DFT results

Calculations on Ba3NbF10 [Cmcm, #63] with DFT-r2SCAN yield a net moment of 1.00 μB/formula unit.

Calculations on Na2ScSbTe4 [P2/m, #10] with r2SCAN+rVV10 yield a net moment of 0.00 μB/formula unit.

With DFT-r2SCAN, we obtain for ScMnCo4Al2 [I41/amd, #141] a net moment of 0.00 μB/formula unit.

Calculations on MnTiN2 [P2/c, #13] with SCAN yield a net moment of 0.00 μB/formula unit.

With DFT-r2SCAN, we obtain for MnRh2Pt8 [C2/m] a net moment of 0.00 μB/formula unit.

Calculations on K2Cu2CrTe4 [C2/m, #12] with DFT-r2SCAN (remark: other calculations of this phase find no net moment) yield a net moment of 2.90 μB/formula unit.

Calculations on fct CoPt with DFT-r2SCAN yield a net moment of 2.50 μB/formula unit.

Calculations on CaV3O8 [P21/m, #11] with r2SCANh (remark: the magnetic order is undecided) yield a net moment of 1.00 μB/formula unit.

Calculations on Cu4Mn2SiGeS8 [Pm, #6] with RPBE (remark: another spin order may be lower) yield a net moment of 10.00 μB/formula unit.

With DFT-PBEsol, we obtain for Ag3Co [I4/mmm] (remark: not the ground state) a net moment of 1.65 μB/formula unit.

With DFT-r2SCAN, we obtain for Mn3PO4F3 [R3, #146] a net moment of 0.00 μB/formula unit.

Calculations on CoMn3O8 [R-3m, #166] with r2SCAN+U+rVV10 yield a net moment of 10.00 μB/formula unit.

With DFT-r2SCAN, we obtain for VWNi6 [P4/mmm, #123] (remark: the magnetic order is undecided) a net moment of 0.00 μB/formula unit.

Calculations on YSCl [Pmmn] with r2SCAN+D4 yield a net moment of 0.00 μB/formula unit.

With DFT-r2SCAN, we obtain for ZrFe2Cu [R-3m, #166] a net moment of 0.00 μB/formula unit.

Calculations on CuScS2 [P3m1] with DFT-HSE06 yield a net moment of 0.00 μB/formula unit.

Calculations on TiMo4Fe3 [R-3m, #166] with DFT-PBEsol yield a net moment of 4.04 μB/formula unit.

With DFT-PBE, we obtain for VMnCrAlO6 [R3] (remark: another spin order may be lower) a net moment of 9.0 μB/formula unit.

Calculations on Co2AlSi2 [P-3m1, #164] with DFT-r2SCAN yield a net moment of 0.00 μB/formula unit.

Calculations on Eu2CuAu3Sn4 [C222, #21] with DFT-PBEsol (remark: another spin order may be lower) yield a net moment of 13.78 μB/formula unit.

With DFT-PBEsol, we obtain for wurtzite-derived magnesium germanium nitride a net moment of 0.00 μB/formula unit.

Calculations on Mn2Ir2Co2GaSi [P-4m2] with HISS yield a net moment of 10.30 μB/formula unit.

With optB86b-vdW, we obtain for Sr2NbRuO6 [I4/m, #87] a net moment of 0.99 μB/formula unit.

With vdW-DF-cx, we obtain for Ta(SeO3)F3 [R-3, #148] a net moment of 0.00 μB/formula unit.

With DFT-r2SCAN, we obtain for Mg14CdZnO16 [P4/mmm] a net moment of 0.00 μB/formula unit.

With DFT-r2SCAN, we obtain for WCo6Ga [Fm-3m, #225] a net moment of 0.00 μB/formula unit.

With DFT-r2SCAN, we obtain for HfFeNi2B2 [Cmmm, #65] a net moment of 0.00 μB/formula unit.

With HSE06+D3, we obtain for Ruddlesden-Popper Ba2ZrO4 [I4/mmm, #139] a net moment of 0.00 μB/formula unit.

Calculations on Ag2BrCl [P4/mmm] with r2SCAN+rVV10 yield a net moment of 0.00 μB/formula unit.

With DFT-PBE, we obtain for Ni4CuB4 [Immm] a net moment of 0.00 μB/formula unit.

Calculations on Sc3SbSe2 [C2/c, #15] with DFT-r2SCAN yield a net moment of 0.00 μB/formula unit.

Calculations on HfZrSe4 [P2/m, #10] with r2SCAN+rVV10 yield a net moment of 0.00 μB/formula unit.